Crystal & Theory & Remark & Minimum thermal conductivity at 300 K (Cahill-Pohl model) [W m⁻¹ K⁻¹] & Cahill–Pohl κ_min in the high-temperature limit [W m⁻¹ K⁻¹] & Longitudinal elastic wave speed [km s⁻¹] & Transverse sound speed cT [km s⁻¹] \\
\hline
a-Ge19Se49S32 & r²SCAN+rVV10 & a learned potential made the glass; its conductivities tend to be high & 0.25 & 0.26 & 2.11 & 1.14 \\